Simulation summary

compound, symmetry, functional, energy above the hull (EAH) [meV atom⁻¹], cohesive energy [eV atom⁻¹], DOS(EF) [per eV per atom], γ_bare [mJ/(mol K²)], density [g/cm^3], ΔHf (incl. SOC) [eV atom⁻¹]
Sr₆PtAg₂N, "P2₁/c, No. 14", DFT (r2SCAN), 76, 3.16, 0.65, 15.2, 4.98, -0.443